Simulation summary

## orthorhombic PdCo3 [Imm2, orthorhombic]
WC results
remark: another spin order may be lower
total magnetic moment: 5.47 μB/formula unit

## TiCr3Al2 [P4/mmm]
MS1 results
remark: another spin order may be lower
net moment: 7.37 μB per formula unit

## TiBH [P63/mmc]
DFT-r2SCAN results
magnetic moment per formula unit: 0.00 μB

## Ho14Si4As13 [P-3m1]
DFT-r2SCAN results
remark: 4f moments left out
magnetic moment: 0.00 μB per formula unit

## Cu3Au-type Pt3Mn
DFT-HSE06 results
net magnetic moment per formula unit: 5.05 μB

## monoclinic AlMo3Ge3Si2 [C2, monoclinic]
DFT-r2SCAN results
total spin moment: 0.00 μB per formula unit

## tetragonal NiCo3Mn4 [P4/mmm, tetragonal]
DFT-r2SCAN results
net magnetic moment: 17.09 μB per formula unit

## cubic Ga3CuNi4 [Im-3m, cubic]
DFT-r2SCAN results
net moment: 0.00 μB per formula unit

## orthorhombic AlCu14Sc [Pmm2, orthorhombic]
DFT-r2SCAN results
total magnetic moment: 0.00 μB per formula unit

## Li7Mn4CoO12 [C2]
DFT-HSE06 results
remark: not the ground state
total spin moment: 14.00 μB per formula unit

## monoclinic SiCH2Cl2 [Cc, monoclinic]
r2SCAN+rVV10 results
magnetic moment: 0.00 μB/formula unit

## orthorhombic Co2FeLu2 [Immm, orthorhombic]
DFT-r2SCAN results
total magnetic moment per formula unit: 0.00 μB

## tetragonal Ni2CoFe3 [P4/mmm, tetragonal]
HISS results
remark: doubtful: the cell isn't fully relaxed; another spin order may be lower
net moment: 13.47 μB per formula unit

## rhombohedral Mo2VCrO6 [R3, rhombohedral]
r2SCAN+U results
net magnetic moment: 0.00 μB per formula unit

## orthorhombic Pt4Zr3Ge4 [Immm, orthorhombic]
DFT-r2SCAN results
magnetic moment per formula unit: 0.00 μB

## tetragonal AuRhLu2Sb2 [I-42d, tetragonal]
DFT-PBE results
magnetic moment: 0.00 μB/formula unit

## hexagonal Ti3Sb [P63/mmc, hexagonal]
DFT-PBE results
total spin moment: 0.00 μB/formula unit

## monoclinic CrPS4 [C2/m, monoclinic]
DFT-HSE06 results
remark: other calculations of this phase find no net moment
net magnetic moment: 3.0 μB per formula unit

## orthorhombic MoBiLuO6 [Pca21, orthorhombic]
DFT-r2SCAN results
total magnetic moment: 0.00 μB/formula unit

## orthorhombic MgCuYS3 [Pnma, orthorhombic]
DFT-r2SCAN results
total magnetic moment: 0.00 μB/formula unit

## tetragonal K3TeF7 [P4/mbm, tetragonal]
r2SCAN+rVV10 results
total spin moment per formula unit: 0.00 μB

## EuRuIrGe2 [F222]
DFT-r2SCAN results
remark: another spin order may be lower
net moment: 6.84 μB/formula unit

## trigonal MnNaRb2H6 [P-3m1, trigonal]
BEEF-vdW results
remark: another spin order may be lower
magnetic moment: 2.0 μB/formula unit

## monoclinic Cu2CoGeAs3 [Pc, monoclinic]
r2SCAN+rVV10 results
net moment per formula unit: 0.00 μB

## triclinic Mn7Mg8Li31N28 [P1, triclinic]
DFT-r2SCAN results
remark: the magnetic order is undecided
net moment: 12.00 μB per formula unit

## tetragonal Pt2PdCo [P4/mmm, tetragonal]
DFT-r2SCAN results
net moment: 0.00 μB/formula unit

## hexagonal VFeS2Se2 [P-6m2, hexagonal]
rVV10 results
remark: another spin order may be lower
total spin moment: 2.26 μB/formula unit

## hexagonal Ni4CaB [P6/mmm, hexagonal]
DFT-PBEsol results
total spin moment: 0.00 μB/formula unit

## tetragonal ZnMgP2 [P4/mmm, tetragonal]
DFT-PBEsol results
total spin moment: 0.00 μB per formula unit

## tetragonal Zn2TiSc [P4/mmm, tetragonal]
DFT-r2SCAN results
total magnetic moment per formula unit: 0.00 μB

## tetragonal Ac4GdS5 [I4/m, tetragonal]
r2SCAN+rVV10 results
total magnetic moment per formula unit: 7.1 μB

## cubic USrBa2O6 [Fm-3m, cubic]
DFT-HSE06 results
total spin moment: 0.00 μB per formula unit